Computed values

lanthanum copper oxysulfide (space group P4/nmm) was studied in r²SCAN, where its lowest optical phonon at the zone centre (negative if imaginary) equals 62.60 cm⁻¹.
CuAuSeS3 (space group P21/m) was studied in r²SCAN, where its volume equals 20.6 Å³ per atom.
CaLaMgTaO6 (space group Pc) was studied in r2SCANh (remark: without LO-TO splitting), where its highest zone-center phonon frequency equals 790 cm⁻¹.
Within r²SCAN, In2Ga2S5Se (space group C2) is found to have a lowest optical phonon at the zone centre (negative if imaginary) of 58.72 cm⁻¹.
Carbon replacing oxygen in zircon-type terbium phosphate (in the growth regime where the defect forms most readily) was studied in r2SCAN with HSE06 band edges (remark: further charges may be stable), where its formation energy with Fermi level at valence band top (charge +2) equals 0.39 eV, its formation energy with Fermi level at valence band top (charge +1) equals 1.99 eV, its formation energy with Fermi level at valence band top (charge 0) equals 4.33 eV, its formation energy with Fermi level at valence band top (charge -1) equals 8.51 eV and its formation energy with Fermi level at valence band top (charge -2) equals 13.71 eV.
germanium disulfide (space group I-42d) (uniaxially strained by -3% along [001]) was studied in HSE06, where its lattice constant a equals 5.820 Å, its lattice constant c equals 8.740 Å, its density equals 3.068 g/cm³, its mean distance to the nearest neighbour equals 2.224 Å, its shortest distance from S to its first shell of neighbours equals 2.224 Å and its longest distance from S to its first shell of neighbours equals 2.224 Å. When unstrained GeS2 (II, I-42d) is measured, a = 5.48, c = 9.14 Å. When unstrained GeS2 (phase not stated) is measured, the density is 3.01 g/cm³.
Ta2IrB2 (space group P4/mbm) was studied in mTASK, where its density of states within about 0.4 eV of the Fermi level equals 0.415 states/eV per atom.
pyrite-type rhodium disulfide was studied in r²SCAN (remark: metallic, and in good metals electrons carry most of the heat), where its bulk over shear modulus equals 2.83, its longitudinal sound speed equals 5.80 km/s, its transverse sound speed equals 2.84 km/s, its mean sound speed equals 3.19 km/s, its Debye temperature equals 379 K and its minimum lattice thermal conductivity equals 1.0 W/(m K).
Within r²SCAN, TmRuGe (space group Pnma) is found to have a superconducting temperature at other mu star without 4f moments (0.10) of 3.3 K and a superconducting temperature at other mu star without 4f moments (0.16) of 1.4 K.
GaBiTeSe (space group Cm) was studied in LDA, where its highest zone-centre vibration of the computed cell equals 136.0 cm⁻¹.
Within r²SCAN, the Co5GeSi4 (101) surface (space group P4/m) (9.7-Å-thick slab) is found to have a surface energy of 1.41 J/m².
Within HSE06, Ca2Au2AsSb (space group P3m1) is found to have a density of states within about 0.2 eV of the Fermi level of 0.034 states/eV per atom.
Within TPSSh, sulfur (space group Cmcm) (at a pressure of 8 GPa) is found to have a calculated band gap of 0.94 eV. In experiments on S (Fddd) at ambient pressure, the band gap is 2.6 eV (300 K).
Y3Rh2PtZn3 (space group P-62m) was studied in r²SCAN, where its states at the Fermi level equals 0.61 per eV per atom.
Within r2SCAN+rVV10, Tl2CdGeSe4 (space group I-42m) is found to have a volume of 26.9 Å³ per atom.
Within PBEsol+DMFT, Ti2SSeTe2 (space group Imm2) is found to have a largest lasting moment of a d shell in the paramagnet of 0.020 μB and a largest instantaneous moment of a d shell of 1.541 μB.
Bi2CuSbS5 (space group Cmc21) was studied in r²SCAN, where its formation energy equals -0.32 eV per atom.
Nb6Ag3Hg (space group Amm2) was studied in PET-MAD-S 1.6 (machine-learned potential), where its shear modulus (Hill average) equals 40.13 GPa, its Young's modulus (Hill average) equals 110.0 GPa, its highest zone-centre vibration of the computed cell equals 213.5 cm⁻¹, its energy of mixing from Nb3Ag2 and Nb3Hg2 in the I4/mmm structure equals -13.68 meV/atom, its Poisson's ratio (Hill average) equals 0.371 and its longitudinal speed of sound in a polycrystal equals 4.431 km/s.
Al3VO7 (space group R3m) (temperature: 300) was studied in HSE06, where its lattice thermal conductivity along c at 300 K by the Boltzmann equation in HSE06 equals 9.62 W/(m K).
Within r2SCAN with HSE06 band edges, a cesium monovacancy in cesium hydroxide (space group Pnma) (in the growth regime where the defect forms most readily) (remark: further charges may be stable) is found to have a formation energy with Fermi level at valence band top (charge 0) of 1.51 eV and a formation energy with Fermi level at valence band top (charge -1) of 3.05 eV.
HfTi2V (space group P4/mmm) was studied in r²SCAN, where its permittivity at 633 nm (ε1) equals 2.2 and its permittivity at 633 nm (ε2) equals 16.
Within r²SCAN, FeIr3 (space group Cmmm) is found to have a mean Bader basin volume (Fe) of 9.5 Å³ and a mean Bader basin volume (Ir) of 15.3 Å³.
Within r2SCAN+rVV10, Ca2(O2)F2 (space group C2/m) is found to have a volume of 12.9 Å³ per atom.
Cu2In2SeS3 (space group C2) was studied in r²SCAN, where its formation energy equals -0.62 eV per atom.